Compound, Space group, Theory, Remark, Result
Fr2MoAgCl6, Fm-3m, optB88-vdW, other calculations of this phase find no net moment, magnetic moment 3.0 μB per formula unit
Sm2NiIrO6, P21/c, HSE, 4f moments left out, magnetic moment 3.0 μB/formula unit
MgVBe2, "Pmm2, no. 25", r²SCAN, -, net magnetic moment 0.27 μB per formula unit
Sn3WO6, "P21/m, no. 11", r²SCAN, -, total spin moment 0.00 μB/formula unit
Y2UPu3N6, "C2/m, no. 12", r²SCAN, -, net moment 0.00 μB/formula unit
Li2TiN2, "P-3m1, no. 164", r²SCAN, -, total spin moment per formula unit 0.00 μB
Nb2Se5, "P21/m, no. 11", r2SCAN+rVV10, the magnetic order is undecided, magnetic moment 0.88 μB/formula unit
Ba2CaCu2AuO7, "Pmmm, no. 47", r2SCAN+rVV10, -, net moment 0.00 μB/formula unit
Rb2Pt3Tl4Pb, "P6/mmm, no. 191", r²SCAN, -, magnetic moment per formula unit 0.00 μB
CsSO3F, "Ima2, no. 46", HSE, -, net magnetic moment 0.00 μB/formula unit
NaLiZn4In2Te8, "P-4, no. 81", HSE, -, magnetic moment 0.00 μB/formula unit
Mn3TeO6, "R-3, no. 148", r2SCAN+rVV10, -, magnetic moment 0.00 μB per formula unit
CoMn2O6, "P-31m, no. 162", r2SCAN+U+rVV10, -, total magnetic moment per formula unit 7.00 μB
CsTaSb2, I-42d, HSE06+D3, -, total magnetic moment 0.00 μB/formula unit
LiHfSnP3, "P-3m1, no. 164", r2SCAN+rVV10, -, magnetic moment 0.00 μB per formula unit
FeVW6Se16, "Pmm2, no. 25", r2SCAN+rVV10, -, total moment μ_tot 1.00 μB per formula unit
CaCoGeH, "P4/nmm, no. 129", r²SCAN, -, magnetic moment 0.00 μB per formula unit
Sr11P10, I4/mmm, r2SCAN+rVV10, -, magnetic moment per formula unit 0.25 μB
K3Co2O4, "C2/c, no. 15", r2SCAN+U, -, net magnetic moment 3.00 μB/formula unit
Ta8Nb8InSe6S, Pmm2, r2SCAN+rVV10, -, net magnetic moment 0.00 μB/formula unit
Ag3AuF12, "P-1, no. 2", r²SCAN, -, total magnetic moment 0.03 μB/formula unit
CeEuAgSi3, Fmmm, r²SCAN, -, total magnetic moment 1.04 μB per formula unit
Mo2GeC, "P63/mmc, no. 194", r²SCAN, -, magnetic moment per formula unit 0.00 μB
MnFe2Ga, "Fm-3m, no. 225", GGA-PBEsol, not the ground state, total magnetic moment 2.06 μB/formula unit